Simulation summary

tetragonal La5GeSi2 (I4/mcm, no. 140) by r2SCAN => electron occupation of the 5d subshell per lanthanum atom 2.2, E_F-referenced center of mass of the occupied La 5d partial DOS -1.58 eV, electron occupation of the 4f subshell per lanthanum atom 0.1, E_F-referenced center of mass of the occupied La 4f partial DOS -1.27 eV, electron occupation of the 4s subshell per germanium atom 1.4, E_F-referenced center of mass of the occupied Ge 4s partial DOS -7.93 eV
orthorhombic MgSi2B12 (Pnma, no. 62), Si monovacancy (VSi), site 4c at 0.08 0.25 0.87, in the growth that favours it most by r2SCAN with HSE06 band edges => energy of formation for net charge +2 with the electron chemical potential at the VBM 2.59 eV, energy of formation for net charge +1 with the electron chemical potential at the VBM 3.42 eV, energy of formation for net charge 0 with the electron chemical potential at the VBM 3.88 eV, energy of formation for net charge -1 with the electron chemical potential at the VBM 5.10 eV, energy of formation for net charge -2 with the electron chemical potential at the VBM 7.00 eV, energy of formation for net charge -3 with the electron chemical potential at the VBM 9.04 eV
orthorhombic Ca3Si4 (Immm, no. 71) by r2SCAN => C11 145 GPa, C12 32.0 GPa, C13 35.0 GPa, C22 94.6 GPa, C23 28.3 GPa, C33 131 GPa
monoclinic In3Ag2Y2 (C2/m, no. 12) by r2SCAN => real part ε_1 of the complex permittivity for 633 nm light -4.3, absorptive part ε_2 of the complex permittivity for 633 nm light 19
monoclinic Mn2SbVO6 (0 1 0) (P21/c, no. 14), 5.4 Å film by r2SCAN (remark: not the ground state) => valence band maximum below the vacuum level 5.82 eV
tetragonal Cd2GaZr (I4/mmm, no. 139) by PBEsol => lowest zone-center optical phonon frequency (negative if imaginary) 83.91 cm^-1
a-Hf0.8Ga0.2O1.9/GaN gate stack by r2SCAN with hybrid band edges (remark: a learned potential made the glass) => valence-band offset (GaN minus Hf0.8Ga0.2O1.9) 0.992 eV
monoclinic Ge3MoF9 (Cc, no. 9) by r2SCAN+U => convex hull distance ΔE_hull 47 meV atom⁻¹, crystallographic density D_x 3.60 g cm⁻³
cubic PbDy3C (Pm-3m, no. 221) by r2SCAN => average net Bader charge per Dy atom 1.44 e, average net Bader charge per Pb atom -2.07 e, average net Bader charge per C atom -2.24 e
monoclinic Sr3B6O11F2 (P21, no. 4) by r2SCAN => d_NN(B–O) 1.36 angstrom, d_NN(Sr–F) 2.43 angstrom
monoclinic SnHgCu2Te3Se (Cm, no. 8) by r2SCAN+rVV10 => C44 28.5 GPa, C55 27.6 GPa, C66 12.6 GPa, C15 -1.0 GPa, C25 -0.1 GPa, C35 -0.8 GPa
Heusler InPd2Gd by r2SCAN => maximum spin moment within an atomic sphere 7.06 μB
monoclinic SnTi3O8 (1 0 -1) (P2, no. 3) by r2SCAN => γ_surf 1.36 J m⁻²
rhombohedral Ga2Zn2Pt2Mg (R-3m, no. 166) by r2SCAN => Pt-5d N(E_F) per eV per Pt atom 0.14, Zn-3d N(E_F) per eV per Zn atom 0.007, Ga-4s N(E_F) per eV per Ga atom 0.062, Ga-4p N(E_F) per eV per Ga atom 0.34
trigonal PdTl2F6 (P-3m1, no. 164) by r2SCAN => Pugh's ratio B/G 2.73, longitudinal sound velocity 2.58 km s⁻¹, transverse wave speed c_T 1.28 km s⁻¹, Debye sound velocity v_D 1.43 km s⁻¹, Debye temperature 170 K, minimum phonon thermal conductivity 0.45 W/mK
C2H9N4O4Bi (Cc) by rVV10 => m_e* 2.18 m_0